Ba3GeO5 in P-43m, #215 was studied in r2SCAN (remark: has imaginary modes), where its min. phonon freq. (imag. as negative) equals -42 1/cm and its maximum phonon frequency equals 747 1/cm.
Within HSE06, SrH2PbO2BrCl in Cm, #8 is found to have an E_f of -1.66 eV atom⁻¹.
Ca3Pt2 in R-3 was studied in r2SCAN, where its E_f equals -0.91 eV atom⁻¹.
NaCuZrTeSe2 in Cmcm, #63 was studied in r2SCAN, where its calculated band gap including spin-orbit coupling equals 0.00 eV.
Mn2GaCr3S8 in R-3m, #166 (absolute temperature 300 K) was studied in r2SCAN, where its 100 × F_cubic/F_harmonic at classical thermal displacements equals 17, its percentage contribution of four-phonon processes to the scattering of heat-carrying phonons equals 5 and its coherence contribution to lattice thermal conductivity in percent equals 2.
the (101) K5Ti6Te12 surface in C2/m, #12 was studied in r2SCAN+rVV10, where its work function φ equals 3.75 eV.
CaAu3BiF2 in Pm, #6 was studied in r2SCAN, where its total magnetic moment per atom equals 0.00 μ_B/atom.
chopinite Mg3(PO4)2 in P21/c (at 300 K) was studied in r2SCAN, where its median mean free path of heat-carrying phonons equals 32 nm, its median group speed of heat-conducting phonon modes equals 4.0 km s⁻¹ and its median phonon lifetime (heat-carrying modes) equals 7.8 ps.
BaDy2CoO5 in Immm, #71 was studied in r2SCAN+U, where its EFG V_zz (Ba) equals -9.81 ×10²¹ V/m², its EFG asymmetry (Ba) equals 0.49, its size of the Ba NMR quadrupolar coupling C_Q equals 56.0 MHz, its position of the highest-frequency peak in the barium NQR spectrum equals 29.1 MHz, its EFG V_zz (Co) equals 13.1 ×10²¹ V/m² and its EFG asymmetry (Co) equals 0.19.
Ni2Pd6Pt in C2/m, #12 was studied in r2SCAN, where its average Ni Bader charge equals 0.37 e, its average Pd Bader charge equals -0.08 e and its average Pt Bader charge equals -0.25 e.
CsGaBiH in P3m1, #156 was studied in r2SCAN+rVV10, where its E_f equals -0.36 eV atom⁻¹.
Within r2SCAN+rVV10, SrYSb in I4/mmm, #139 is found to have an EFG V_zz (Sb) of -1.06 ×10²¹ V/m², an EFG asymmetry (Sb) of 0.00, a size of the Sb NMR quadrupolar coupling C_Q of 13.9 MHz and a position of the highest-frequency peak in the antimony NQR spectrum of 4.16 MHz.
VWMo2 in P4/mmm, #123 was studied in r2SCAN, where its worst-axis resistivity scaling figure of merit ρ_0 × λ equals 8.73 ×10⁻¹⁶ Ω m².
YTaAs in I4/mmm, #139 was studied in optB88-vdW, where its lowest zone-centre optic mode frequency (negative when imaginary) equals 110.6 1/cm.
Within r2SCAN+rVV10, RbAgZnSe2 in Cmme, #67 is found to have an E_f of -0.82 eV atom⁻¹.
Ta2NbPt in P42/mmc was studied in r2SCAN, where its reflectance dip wavelength equals 670 nm and its dip reflectance equals 62 %.
F on O's site in C12H6Li2O4 in P21/c (site 4e at 0.1 0.67 0.57, in equilibrium with the phases into which the crystal would decompose) was studied in r2SCAN+rVV10 with HSE06 band edges (remark: further charges may be stable), where its formation energy at the VBM for charge state +1 equals 0.65 eV, its formation energy at the VBM for charge state 0 equals 2.45 eV and its formation energy at the VBM for charge state -1 equals 6.41 eV.
Within r2SCAN+SOC, hole transport in Sr5Sn2P6 in Pbam, #55 (remark: The undoped crystal's own electrons and holes change the coefficient by 10 μV/K or more up to 10¹⁸ per cm³ at 600 K and up to 10¹⁹ at 900 K, and the second set's often at heavier doping and lower temperature too. Those values hang on the gap, and on giving electrons and holes the same relaxation time. r2SCAN usually makes a gap too narrow. HSE06 gives these bands a gap of 1.02 eV) is found to have a Seebeck coefficient α for a doping density of 1e+19/cm³ at 900 K of 417 μV K⁻¹, a Seebeck coefficient α for a doping density of 1e+20/cm³ at 900 K of 266 μV K⁻¹ and a Seebeck coefficient α for a doping density of 1e+21/cm³ at 900 K of 87 μV K⁻¹.
PrRh6Ge4 in P-6m2, #187 was studied in r2SCAN, where its V/N equals 15.7 Å³/atom.
BiNi2Te2 in P63/mmc, #194 was studied in r2SCAN+rVV10, where its PDOS(E_F) of bismuth 6s orbitals per eV per atom of Bi equals 0.058, its PDOS(E_F) of bismuth 6p orbitals per eV per atom of Bi equals 0.17, its PDOS(E_F) of nickel 3d orbitals per eV per atom of Ni equals 0.59, its PDOS(E_F) of tellurium 5s orbitals per eV per atom of Te equals 0.014 and its PDOS(E_F) of tellurium 5p orbitals per eV per atom of Te equals 0.59.
K (110) [Im-3m]/LaBr3 (10-10) [P63/m] was studied in r2SCAN+rVV10 (remark: this method failed a lab check: work of separation), where its separation work equals 0.375 J/m^2.
Within PBEsol, GeS2 in I-42d, #122 is found to have a lowest zone-centre optic mode frequency (negative when imaginary) of 90.79 1/cm, a directionally averaged lattice thermal conductivity κ_L at 300 K of 4.557 W/mK, an in-plane (⊥ c) lattice thermal conductivity at 300 K of 3.846 W/mK, a lattice thermal conductivity parallel to c (300 K) of 5.980 W/mK and a directionally averaged lattice thermal conductivity at 300 K without isotope scattering of 4.662 W/mK.
Within r2SCAN, Hf3Ni4Bi2Sb2 in I-42m is found to have an elastic shear modulus of 65.4 GPa, an E of 165 GPa, a lateral contraction ratio ν of 0.26, a mass density of 10.6 g cm⁻³, a hydrostatic bulk modulus of 114 GPa and a universal anisotropy index A^U of 0.03.
Sr2LaAlGe2O9 in C2/c was studied in HSE06, where its calculated band gap equals 5.22 eV.